r2SCAN+rVV10 gives Lu(OH)<sub>2</sub>Br [P2<sub>1</sub>/m] an elastic stiffness constant C<sub>44</sub> of 28.5 GPa, an elastic stiffness constant C<sub>55</sub> of 23.9 GPa, an elastic stiffness constant C<sub>66</sub> of 51.7 GPa, an elastic stiffness constant C<sub>15</sub> of -18.0 GPa, an elastic stiffness constant C<sub>25</sub> of 7.1 GPa and an elastic stiffness constant C<sub>35</sub> of -3.5 GPa.
r2SCAN+U gives MnCrSbF<sub>6</sub> [C2/c] an elastic stiffness constant C<sub>11</sub> of 47.8 GPa, an elastic stiffness constant C<sub>12</sub> of 42.4 GPa, an elastic stiffness constant C<sub>13</sub> of 35.3 GPa, an elastic stiffness constant C<sub>22</sub> of 119 GPa, an elastic stiffness constant C<sub>23</sub> of 60.4 GPa and an elastic stiffness constant C<sub>33</sub> of 59.6 GPa.
DFT (r2SCAN) gives BaTa<sub>2</sub>F<sub>12</sub> [P1] an elastic stiffness constant C<sub>11</sub> of 26.1 GPa, an elastic stiffness constant C<sub>12</sub> of 14.6 GPa, an elastic stiffness constant C<sub>13</sub> of 13.7 GPa, an elastic stiffness constant C<sub>22</sub> of 26.6 GPa, an elastic stiffness constant C<sub>23</sub> of 17.6 GPa and an elastic stiffness constant C<sub>33</sub> of 50.0 GPa.
DFT (r2SCAN) gives KHAs<sub>2</sub>O<sub>6</sub> [P2<sub>1</sub>/c] an elastic stiffness constant C<sub>11</sub> of 46.1 GPa, an elastic stiffness constant C<sub>12</sub> of 34.3 GPa, an elastic stiffness constant C<sub>13</sub> of 24.2 GPa, an elastic stiffness constant C<sub>22</sub> of 92.0 GPa, an elastic stiffness constant C<sub>23</sub> of 41.7 GPa and an elastic stiffness constant C<sub>33</sub> of 61.1 GPa.
DFT (r2SCAN) predicts that La<sub>2</sub>MgGa [Cmcm] has an elastic stiffness constant C<sub>11</sub> of 103 GPa, an elastic stiffness constant C<sub>12</sub> of 24.8 GPa, an elastic stiffness constant C<sub>13</sub> of 23.0 GPa, an elastic stiffness constant C<sub>22</sub> of 94.4 GPa, an elastic stiffness constant C<sub>23</sub> of 27.2 GPa and an elastic stiffness constant C<sub>33</sub> of 83.3 GPa.
DFT (r2SCAN) gives La<sub>3</sub>Y<sub>2</sub>Pd<sub>2</sub> [C2/m] an elastic stiffness constant C<sub>44</sub> of 22.0 GPa, an elastic stiffness constant C<sub>55</sub> of 11.8 GPa, an elastic stiffness constant C<sub>66</sub> of 28.2 GPa, an elastic stiffness constant C<sub>15</sub> of -4.9 GPa, an elastic stiffness constant C<sub>25</sub> of -1.9 GPa and an elastic stiffness constant C<sub>35</sub> of -2.4 GPa.
DFT (r2SCAN) gives CaBi<sub>2</sub>SnO<sub>6</sub> [R3] an elastic stiffness constant C<sub>15</sub> of -15.7 GPa.
DFT (r2SCAN) gives Sr<sub>2</sub>Ag<sub>5</sub>Zn<sub>5</sub> [Pmmm] an elastic stiffness constant C<sub>44</sub> of 28.1 GPa, an elastic stiffness constant C<sub>55</sub> of 27.8 GPa and an elastic stiffness constant C<sub>66</sub> of 27.4 GPa.